Simulation summary

Al2MgSe4 (I-4), neutral vacant magnesium site, supercell of 35 atoms / r²SCAN / average nearest-neighbor outward relaxation at the defect site -0.145 angstrom / maximum change in position of a host atom 0.159 angstrom
Be2Ac2O5 (C2/c) / HSE06 / calculated min. direct gap 5.88 eV / calculated band gap in the presence of spin-orbit coupling 5.85 eV / mass density 8.38 g/cm^3 / energy relative to competing phases 8 meV per atom